Computed values

Within DFT (PBEsol), SnCO2Cl (No. 12) is found to have a conventional cell volume of 340.4 Å³ and a number of atoms in the cell of 20.

Cs4AcU3Se8 (No. 166) was studied in r2SCAN+rVV10, where its conventional cell volume (hexagonal axes, Z = 3) equals 1694 Å³.

InGa4AlP6 (Pmm2) was studied in DFT (r2SCAN), where its conventional cell volume equals 253.5 Å³ and its number of formula units Z equals 1.

CuSn4 (No. 68) was studied in hybrid DFT (HSE06), where its conventional cell volume equals 479.8 Å³ and its number of atoms in the cell equals 20.

Within DFT (r2SCAN), L12 Fe3Ni is found to have a conventional cell volume of 46.64 Å³ and a number of atoms in the cell of 4.

Within revPBE, VMoN2 (No. 164) is found to have a conventional cell volume of 38.12 Å³ and a number of atoms in the cell of 4.

Within PET-OMAD-S (machine-learned potential), Lu2MoO6 (No. 121) is found to have a conventional cell volume (Z = 2) of 244.9 Å³.

TiPdGe (No. 189) was studied in r2SCAN+SOC, where its conventional cell volume equals 139.9 Å³, its number of formula units Z equals 3 and its volume per atom equals 15.54 Å³.